DFT results

Compound; Symmetry; Method; Remark; Result
NbNi4Pd2Zn; P-4m2; MACE-MPA-0 (machine-learned potential); -; "unit-cell volume 105.1 Å³; number of formula units Z 1"
CaIr₂Zn₄; I4/mmm; DFT-r2SCAN; -; "unit-cell volume 218.6 Å³; number of formula units Z 2"
Ti4NbVSi4; P4/m; DFT-HSE06; -; unit-cell volume (10 atoms) 147.4 Å³
Ti8CN3; Cmmm; PET-OMat-S (machine-learned potential); -; unit-cell volume (Z = 2) 302.7 Å³
Hf₂GaAl; P2₁/m; DFT-r2SCAN; -; "unit-cell volume 147.9 Å³; number of formula units Z 2"
SrAg2GaSi; I4mm; PET-OMat-S (machine-learned potential); -; unit-cell volume (Z = 2) 214.7 Å³
Ni3Cu3Sn2; Amm2; DFT-PBE; -; "unit-cell volume 219.7 Å³; number of atoms in the cell 16"
AgBiSnS3; Cmc21; DFT-r2SCAN; -; "unit-cell volume 1316 Å³; number of atoms in the cell 48; volume per atom 27.41 Å³"
Lu₂Ni₂O₇; Fd3̄m; DFT-r2SCAN; -; "unit-cell volume 909.9 Å³; number of formula units Z 8"
BaRhF6; R-3m; DFT-r2SCAN; -; unit-cell volume (hexagonal axes, 24 atoms) 348.2 Å³
Mg₂ZnHgSe₄; Cm; DFT-PBEsol; -; "unit-cell volume (16 atoms) 413.2 Å³; volume per atom 25.82 Å³"
Ti₂InB₂; P6̄m2; DFT-r2SCAN; -; unit-cell volume (Z = 1) 64.50 Å³
LaNbO₄ (lanthanum niobate); P2/c; DFT-r2SCAN; -; unit-cell volume (Z = 2) 165.5 Å³
ZrSnGe₂; Pmm2; DFT-r2SCAN; -; "unit-cell volume 409.6 Å³; number of formula units Z 5"
Mg₂RhGa; Fm3̄m; r2SCAN+rVV10; -; unit-cell volume (Z = 4) 252.6 Å³
Na₂TiAs₂; Ibam; DFT-PBE; -; "unit-cell volume 522.2 Å³; number of atoms in the cell 20"
MgZnZrTiN₄; P2/m; DFT-r2SCAN; -; "unit-cell volume 84.83 Å³; number of formula units Z 1; volume per atom 10.60 Å³"
Mg₄Zr₅; P6₃/mmc; DFT-r2SCAN; -; "unit-cell volume (Z = 6) 1222 Å³; volume per atom 22.63 Å³"
CsCuHfSe3; Cmcm; DFT-HSE06; -; unit-cell volume (Z = 4) 647.0 Å³
Fe₅Ir; Amm2; SOGGA11; doubtful: the cell isn't fully relaxed; "unit-cell volume 138.5 Å³; number of formula units Z 2; volume per atom 11.54 Å³"
Ca2HfTiP4; P2/m; DFT-r2SCAN; -; "unit-cell volume 161.3 Å³; number of formula units Z 1"
La₂Pt₄AgP₃; P4̄m2; DFT-r2SCAN; -; "unit-cell volume 187.0 Å³; number of atoms in the cell 10"
CsRb₂CuO₂; Pnnm; r2SCAN+rVV10; -; "unit-cell volume 287.4 Å³; number of formula units Z 2"
face-centered cubic magnesium; -; r2SCAN+D4; -; "unit-cell volume 90.06 Å³; number of atoms in the cell 4"
Na2AgBi3ZrS8; C2/m; PET-OMat-S (machine-learned potential); -; "unit-cell volume 743.0 Å³; number of formula units Z 2; volume per atom 24.77 Å³"
Hf₂GeSb₃; P4̄m2; DFT-PBEsol; -; "unit-cell volume 130.1 Å³; number of atoms in the cell 6; volume per atom 21.69 Å³"
LiCuPaTe₃; Cmcm; r2SCAN+rVV10; -; "unit-cell volume 669.1 Å³; number of atoms in the cell 24"
AgAu; P6₃/mmc; DFT-PBEsol; -; "unit-cell volume 68.11 Å³; number of formula units Z 2; volume per atom 17.03 Å³"
Ta2IrCo3; R-3m; DFT-HSE06; doubtful: the cells may be in different spin or electronic states, so their differences needn't come from the stated change; "unit-cell volume (hexagonal axes) 253.4 Å³; number of atoms in the cell 18"
zinc blende aluminum phosphide; F4̄3m; LAK; -; "unit-cell volume 166.3 Å³; number of formula units Z 4"
Sc₂AlBiO₆; R3; MACE-MPA-0 (machine-learned potential); -; unit-cell volume (hexagonal axes, Z = 3) 368.0 Å³
Cs₅Al₂F₁₁; P4/mmm; DFT-r2SCAN; -; unit-cell volume (Z = 1) 327.1 Å³